Calculated properties

With HSE06 + SOC, we obtain for negative charge carriers (e⁻) in monoclinic HfZrS₆ (space group Pm) a Seebeck coefficient at 900 K (doping 1e+18 per cm³) of -638 μV/K, a Seebeck coefficient at 900 K (doping 1e+19 per cm³) of -439 μV/K, a Seebeck coefficient at 900 K (doping 1e+20 per cm³) of -243 μV/K and a Seebeck coefficient at 900 K (doping 1e+21 per cm³) of -84 μV/K. Calculations on holes in Na4SnS4 (space group P-421c) with HSE06 + SOC yield a Seebeck coefficient at 900 K (doping 1e+18 per cm³) of 762 μV/K, a Seebeck coefficient at 900 K (doping 1e+19 per cm³) of 564 μV/K, a Seebeck coefficient at 900 K (doping 1e+20 per cm³) of 367 μV/K and a Seebeck coefficient at 900 K (doping 1e+21 per cm³) of 181 μV/K. With r²SCAN + SOC, we obtain for negative charge carriers (e⁻) in tetragonal Ba₅PtSe₄ (space group I4/mmm) a Seebeck coefficient at 900 K (doping 1e+18 per cm³) of -566 μV/K, a Seebeck coefficient at 900 K (doping 1e+19 per cm³) of -368 μV/K and a Seebeck coefficient at 900 K (doping 1e+20 per cm³) of -172 μV/K. With r²SCAN + SOC, we obtain for holes in BiCd2O2(AsO4) (space group Cmc21) (remark: The holes are so heavy that they may hop rather than move in bands, which the calculation assumes) a Seebeck coefficient at 900 K (doping 1e+18 per cm³) of 847 μV/K, a Seebeck coefficient at 900 K (doping 1e+19 per cm³) of 649 μV/K, a Seebeck coefficient at 900 K (doping 1e+20 per cm³) of 450 μV/K and a Seebeck coefficient at 900 K (doping 1e+21 per cm³) of 248 μV/K. Calculations on negative charge carriers (e⁻) in monoclinic La₃BiO₃ (space group C2/m) with r²SCAN + SOC (remark: The undoped crystal's own electrons and holes change the coefficient by 10 μV/K or more up to 10¹⁸ per cm³ at 600 K and up to 10²⁰ at 900 K, and the second set's often at heavier doping and lower temperature too. Those values, of which some even have their sign reversed, hang on the gap, and on giving electrons and holes the same relaxation time. r2SCAN usually makes a gap too narrow. HSE06 gives these bands a gap of 0.89 eV) yield a Seebeck coefficient at 900 K (doping 1e+18 per cm³) of 354 μV/K, a Seebeck coefficient at 900 K (doping 1e+19 per cm³) of 96 μV/K, a Seebeck coefficient at 900 K (doping 1e+20 per cm³) of -364 μV/K and a Seebeck coefficient at 900 K (doping 1e+21 per cm³) of -197 μV/K. Calculations on p-type conduction in eta-Ta₂N₃ (space group Pnma) with r²SCAN + SOC (remark: The undoped crystal's own electrons and holes change the coefficient by 10 μV/K or more up to 10²¹ per cm³ at 300 K, up to 10²¹ at 600 K and up to 10²¹ at 900 K, and the second set's often at heavier doping and lower temperature too. Those values hang on the overlap, and on giving electrons and holes the same relaxation time. r2SCAN can close a real gap. HSE06 gives these bands no gap) yield a Seebeck coefficient at 900 K (doping 1e+18 per cm³) of 17 μV/K, a Seebeck coefficient at 900 K (doping 1e+19 per cm³) of 17 μV/K, a Seebeck coefficient at 900 K (doping 1e+20 per cm³) of 17 μV/K and a Seebeck coefficient at 900 K (doping 1e+21 per cm³) of 15 μV/K. Calculations on negative charge carriers (e⁻) in tetragonal SrHBr (space group P4/nmm) with HSE06 + SOC yield a Seebeck coefficient at 900 K (doping 1e+18 per cm³) of -570 μV/K, a Seebeck coefficient at 900 K (doping 1e+19 per cm³) of -373 μV/K, a Seebeck coefficient at 900 K (doping 1e+20 per cm³) of -194 μV/K and a Seebeck coefficient at 900 K (doping 1e+21 per cm³) of -94 μV/K.